Simulation summary

According to r2SCAN, Ag1 Ca1 Co1 P1 in P4/nmm has an energy above the convex hull of 79 meV atom⁻¹, a cohesive energy of the solid of 3.87 eV atom⁻¹, a DOS at the Fermi level of 0.51 per eV per atom, a bare electronic specific heat coefficient γ of 4.84 mJ/(mol K²) and a theoretical density of 5.36 g/cm³. According to r2SCAN, Ga1 Ni3 Y4 in Pmm2 has an energy above the convex hull of 28 meV atom⁻¹, a cohesive energy of the solid of 4.60 eV atom⁻¹, a DOS at the Fermi level of 0.62 per eV per atom, a bare electronic specific heat coefficient γ of 11.68 mJ/(mol K²) and a theoretical density of 5.96 g/cm³. At the r2SCAN+rVV10 level, Ag2 Cd1 Cl9 Cs3 in P-3m1 shows an energy above the convex hull of 19 meV atom⁻¹, a cohesive energy of the solid of 3.00 eV atom⁻¹, a DOS at the Fermi level of 0.23 per eV per atom, a bare electronic specific heat coefficient γ of 8.1 mJ/(mol K²) and a theoretical density of 4.26 g/cm³. At the r2SCAN level, Cd1 O6 Pb2 Ru1 in P21/c shows an energy above the convex hull of 39 meV atom⁻¹, a cohesive energy of the solid of 4.18 eV atom⁻¹, a DOS at the Fermi level of 0.17 per eV per atom, a bare electronic specific heat coefficient γ of 4.0 mJ/(mol K²), a theoretical density of 8.95 g/cm³ and a SOC-corrected formation energy of -1.112 eV atom⁻¹. According to r2SCAN, Hf2 Mg1 N6 Zr3 in C2/m has an energy above the convex hull of 25 meV atom⁻¹, a cohesive energy of the solid of 6.86 eV atom⁻¹, a DOS at the Fermi level of 0.25 per eV per atom, a bare electronic specific heat coefficient γ of 7.0 mJ/(mol K²), a theoretical density of 8.79 g/cm³ and a SOC-corrected formation energy of -1.842 eV atom⁻¹. According to r2SCAN, Cr2 Ir1 Ni1 in P4/mmm has an energy above the convex hull of 0.0 meV atom⁻¹, a cohesive energy of the solid of 4.83 eV atom⁻¹, a DOS at the Fermi level of 0.72 per eV per atom, a bare electronic specific heat coefficient γ of 6.80 mJ/(mol K²), a theoretical density of 11.72 g/cm³ and a SOC-corrected formation energy of -0.139 eV atom⁻¹. According to r2SCAN, Fe4 Ir1 V1 in C2/m has an energy above the convex hull of 32 meV atom⁻¹, a cohesive energy of the solid of 5.25 eV atom⁻¹, a DOS at the Fermi level of 0.56 per eV per atom, a bare electronic specific heat coefficient γ of 7.92 mJ/(mol K²), a theoretical density of 10.26 g/cm³ and a SOC-corrected formation energy of -0.178 eV atom⁻¹. At the r2SCAN level, Ga2 Ir1 in Cmcm shows an energy above the convex hull of 0.0 meV atom⁻¹, a cohesive energy of the solid of 4.77 eV atom⁻¹, a DOS at the Fermi level of 0.17 per eV per atom, a bare electronic specific heat coefficient γ of 1.20 mJ/(mol K²), a theoretical density of 12 g/cm³ and a SOC-corrected formation energy of -0.484 eV atom⁻¹. At the r2SCAN level, Ir4 La5 Sn10 in P4/mbm shows an energy above the convex hull of 12 meV atom⁻¹, a cohesive energy of the solid of 5.02 eV atom⁻¹, a DOS at the Fermi level of 0.46 per eV per atom, a bare electronic specific heat coefficient γ of 20.5 mJ/(mol K²), a theoretical density of 9.26 g/cm³ and a SOC-corrected formation energy of -0.764 eV atom⁻¹. According to r2SCAN+U, PaNp2O6 in Immm has an energy above the convex hull of 6 meV atom⁻¹, a DOS at the Fermi level of 0.27 per eV per atom, a bare electronic specific heat coefficient γ of 5.76 mJ/(mol K²), a theoretical density of 10.88 g/cm³ and a DOS at EF with SOC of 0.31 per eV per atom. At the r2SCAN+rVV10 level, Bi2 Sn2 Y5 in Cmce shows an energy above the convex hull of 7 meV atom⁻¹, a cohesive energy of the solid of 4.75 eV atom⁻¹, a DOS at the Fermi level of 0.60 per eV per atom, a bare electronic specific heat coefficient γ of 12.69 mJ/(mol K²), a theoretical density of 7.01 g/cm³ and a SOC-corrected formation energy of -0.991 eV atom⁻¹. According to r2SCAN, Cr1 Ni6 Zn3 in P21/m has an energy above the convex hull of 34 meV atom⁻¹, a cohesive energy of the solid of 3.70 eV atom⁻¹, a DOS at the Fermi level of 0.78 per eV per atom, a bare electronic specific heat coefficient γ of 18.5 mJ/(mol K²) and a theoretical density of 8.77 g/cm³. According to r2SCAN, C2 Ti2 Zr1 in R-3m has an energy above the convex hull of 96 meV atom⁻¹, a cohesive energy of the solid of 6.86 eV atom⁻¹, a DOS at the Fermi level of 0.58 per eV per atom, a bare electronic specific heat coefficient γ of 6.80 mJ/(mol K²) and a theoretical density of 5.21 g/cm³. According to r2SCAN, kagome Fe3Sn2 in R-3m has an energy above the convex hull of 70 meV atom⁻¹, a cohesive energy of the solid of 4.03 eV atom⁻¹, a DOS at the Fermi level of 0.53 per eV per atom, a bare electronic specific heat coefficient γ of 6.30 mJ/(mol K²), a theoretical density of 8.21 g/cm³ and a SOC-corrected formation energy of 0.071 eV atom⁻¹. At the r2SCAN+rVV10 level, Ag1 Au1 Bi6 in R-3 shows an energy above the convex hull of 126 meV atom⁻¹, a cohesive energy of the solid of 2.68 eV atom⁻¹, a DOS at the Fermi level of 0.51 per eV per atom, a bare electronic specific heat coefficient γ of 9.68 mJ/(mol K²), a theoretical density of 11.33 g/cm³ and a SOC-corrected formation energy of 0.117 eV atom⁻¹. At the r2SCAN level, Ca1 Ga5 Pd1 in P4/mmm shows an energy above the convex hull of 87 meV atom⁻¹, a cohesive energy of the solid of 3.32 eV atom⁻¹, a DOS at the Fermi level of 0.30 per eV per atom, a bare electronic specific heat coefficient γ of 4.90 mJ/(mol K²) and a theoretical density of 6.35 g/cm³.